Simulation summary

Crystal & Symmetry & Functional & Remark & Result \\
\hline
NiCoY6 & Pmc21 & r2SCAN & - & total spin moment per formula unit 1.08 μB \\
WRb2O4 & C2/m & PBE & - & total spin moment 0.00 μB per formula unit \\
Re3TlSe4Cl2 & P-1 & r2SCAN+rVV10 & - & net moment 0.00 μB/formula unit \\
Zn3AuTi4 & Im-3m & PBE & - & magnetic moment 0.00 μB per formula unit \\
Nb3CoFe2 & P4/mmm & LDA & another spin order may be lower & magnetic moment 3.20 μB/formula unit \\
InRhDy & P-62m & PBE & 4f moments left out & total magnetic moment 0.00 μB/formula unit \\
CrSrTl2Cl6 & P-1 & r2SCAN+U+rVV10 & - & magnetic moment per formula unit 4.0 μB \\
BiTi2O & Immm & r2SCAN & the magnetic order is undecided & magnetic moment 0.9 μB per formula unit \\
Sm2Ge2O7 & P41212 & r2SCAN & 4f moments left out & net moment 0.00 μB/formula unit \\
MnMgF4 & C2/c & vdW-DF2 & other calculations of this phase find no net moment & total moment μ_tot 5.00 μB per formula unit \\
PtMnO3 & R-3 & HSE06 & - & magnetic moment per formula unit 0.00 μB \\
Mn4BiY3O14 & R-3m & r2SCAN & another spin order may be lower & net moment per formula unit 11.99 μB \\